DFT results

CoCu9Sb2 (space group No. 164); r2SCAN; cell volume V 162.0 Å³; number of atoms in the cell 12; volume per atom 13.50 Å³
Sn2ZnSc2 (space group No. 127); r2SCAN; cell volume V (Z = 2) 220.0 Å³
RhSc3O6 (space group No. 148); r2SCAN; cell volume V (hexagonal axes) 697.2 Å³; number of atoms in the cell 60
AlGaCu2Te4 (space group No. 82); PBE; cell volume V 462.9 Å³; number of atoms in the cell 16
Ga5CoY (space group No. 123); MACE-MPA-0 (machine-learned potential); cell volume V (Z = 1) 122.4 Å³; volume per atom 17.48 Å³
NaCsSe (space group No. 187); AM05; cell volume V (3 atoms) 109.4 Å³
Pd2SrGe2 (space group No. 139); MACE-MPA-0 (machine-learned potential); cell volume V 203.7 Å³; number of atoms in the cell 10; volume per atom 20.37 Å³
HgGaTeI (space group P3m1); r2SCAN+rVV10; cell volume V (4 atoms) 132.4 Å³
Cs2Fe(SO4)2·2H2O (space group No. 2); r2SCAN+U; cell volume V 264.5 Å³; number of atoms in the cell 19; volume per atom 13.92 Å³
bronze-phase TiO2; Buckingham (force field); cell volume V (Z = 8) 286.5 Å³
Y2SbO2 (space group No. 139); PBEsol; cell volume V 190.6 Å³; number of atoms in the cell 10
Ni2PtGeSi2 (space group No. 6); PBEsol; cell volume V (Z = 2) 154.8 Å³
cubic KBH4 (space group No. 216); r2SCAN; cell volume V 290.4 Å³; number of atoms in the cell 24; volume per atom 12.10 Å³
MoCrO6 (space group No. 99); PBE; cell volume V 120.9 Å³; number of formula units Z 1
Sr3Ni7N4 (space group Immm); r2SCAN; cell volume V (Z = 2) 441.0 Å³
In2PSb (space group No. 12); HISS+SOC; cell volume V 190.7 Å³; number of formula units Z 2
AlHf3 (space group No. 223); r2SCAN; cell volume V (Z = 2) 163.8 Å³
ThSe2 (space group P4/n); rev-vdW-DF2; cell volume V 808.8 Å³; number of atoms in the cell 30; volume per atom 26.96 Å³
orthorhombic PbCsBr3; HSEsol; cell volume V (20 atoms) 781.8 Å³
B2 MnNi (space group No. 221); CHGNet 0.3.0 (machine-learned potential); cell volume V (2 atoms) 24.79 Å³; volume per atom 12.39 Å³
TiHfPb2O6 (space group No. 225); MACE-MPA-0+D3(BJ) (machine-learned potential); cell volume V 527.7 Å³; number of formula units Z 4
Ag2AuAsSe4 (space group I-4); r2SCAN; cell volume V 415.4 Å³; number of atoms in the cell 16
Cd4SeTe3 (space group P-4m2); Stillinger-Weber (force field); cell volume V (8 atoms) 258.7 Å³
GaAlCu2I8 (space group No. 5); Hartree-Fock; cell volume V 1227 Å³; number of formula units Z 2
Ni6BP2 (space group P-6); r2SCAN; cell volume V 91.17 Å³; number of atoms in the cell 9
RuW3CN3 (space group Amm2); PBEsol; cell volume V 161.7 Å³; number of formula units Z 2; volume per atom 10.11 Å³
Zn2Cd2MgO5 (space group No. 44); PBEsol; cell volume V 267.5 Å³; number of atoms in the cell 20; volume per atom 13.37 Å³
TaBa2S2Se2 (space group No. 139); r2SCAN; cell volume V (14 atoms) 382.0 Å³
TiSn2S6 (space group No. 12); r2SCAN+rVV10; cell volume V (Z = 2) 397.3 Å³; volume per atom 22.07 Å³
K3Ag2AuAs2 (space group C2/m); PBEsol; cell volume V (Z = 2) 427.9 Å³
CsNO2 (space group No. 38); vdW-DF3-opt2; cell volume V (8 atoms) 158.6 Å³; volume per atom 19.83 Å³
Zn4SSe2Te (space group No. 25); LDA; cell volume V 177.5 Å³; number of atoms in the cell 8; volume per atom 22.19 Å³